First-principles data

formula	symmetry	functional	result
BaPdAuGe2	P4/nmm	DFT-r2SCAN	electrons per atom (filled shells, Ba 5p) 6.0; band centre from the Fermi level (filled shells, Ba 5p) -13.19 eV; electrons per atom (filled shells, Pd 4d) 9.3; band centre from the Fermi level (filled shells, Pd 4d) -3.34 eV; electrons per atom (filled shells, Au 5d) 9.6; band centre from the Fermi level (filled shells, Au 5d) -4.76 eV
ZnGa12Al7	R-3	DFT-r2SCAN	electrons per atom (filled shells, Zn 3d) 9.9; band centre from the Fermi level (filled shells, Zn 3d) -8.02 eV; electrons per atom (filled shells, Ga 4s) 1.2; band centre from the Fermi level (filled shells, Ga 4s) -5.52 eV; electrons per atom (filled shells, Ga 4p) 1.9; band centre from the Fermi level (filled shells, Ga 4p) -4.09 eV
Sc5HfN5	C2/m	DFT-r2SCAN	electrons per atom (filled shells, Sc 3d) 1.6; band centre from the Fermi level (filled shells, Sc 3d) -3.26 eV; electrons per atom (filled shells, Hf 5d) 2.2; band centre from the Fermi level (filled shells, Hf 5d) -4.46 eV; electrons per atom (filled shells, N 2p) 4.2; band centre from the Fermi level (filled shells, N 2p) -4.38 eV
SrIr3B2	P6/mmm	DFT-r2SCAN	electrons per atom (filled shells, Ir 5d) 8.0; band centre from the Fermi level (filled shells, Ir 5d) -3.49 eV; electrons per atom (filled shells, B 2p) 2.6; band centre from the Fermi level (filled shells, B 2p) -4.97 eV
Rb2YInI6	R3	r2SCAN+rVV10	electrons per atom (filled shells, I 5p) 5.4; band centre from the valence band top (filled shells, I 5p) -1.91 eV
La4RuIn12	Im-3m	DFT-r2SCAN	electrons per atom (filled shells, In 5s) 1.1; band centre from the Fermi level (filled shells, In 5s) -5.25 eV; electrons per atom (filled shells, In 5p) 1.8; band centre from the Fermi level (filled shells, In 5p) -2.49 eV
Ba3Tb2IrO9	P-3m1	DFT-r2SCAN	electrons per atom (filled shells, Ba 5p) 5.9; band centre from the valence band top (filled shells, Ba 5p) -11.33 eV; electrons per atom (filled shells, Tb 5d) 1.4; band centre from the valence band top (filled shells, Tb 5d) -2.38 eV; electrons per atom (filled shells, Ir 5d) 6.0; band centre from the valence band top (filled shells, Ir 5d) -4.97 eV
Cr2ZrTaO8	Cmmm	r2SCAN+U	electrons per atom (filled shells, O 2p) 4.9; band centre from the Fermi level (filled shells, O 2p) -3.42 eV